Simulation summary

| compound | space group | method | result |
|---|---|---|---|
| Co3Ge2 | Pnma | DFT (r2SCAN) | unit cell volume (20 atoms) 251.6 Å³ |
| Cs₂Na(BF₄)F₂ | Amm2 | DFT (r2SCAN) | unit cell volume 346.0 Å³; number of atoms in the cell 20; volume per atom 17.30 Å³ |